First-principles data

Compound	Symmetry	Method	Result	observed
KNa2(IO3)3	P3c1	r²SCAN	ΔEf -0.94 eV per atom	-
Li5GeN3	C2221	r²SCAN	shear elastic modulus 68 GPa; modulus of elasticity in tension 162 GPa	-
rock-salt BaSe	Fm-3m	GGA-PBEsol	cell length a 6.557 Å; mass per unit volume 5.095 g/cm³; nearest-neighbor distance averaged over all atoms 3.279 Å; distance from selenium to the closest atom in its first coordination shell 3.279 Å; longest Se bond length in the first coordination shell 3.279 Å	a = 6.6 Å, density 5.02 g/cm³ (B1)
CaHf7As8	Fm-3m	r²SCAN	mass per unit volume 9.71 g/cm³; E_compound − E_competing phases 70 meV per atom; cohesion energy 5.48 eV per atom; DOS at the Fermi level 0.40 per eV per atom	-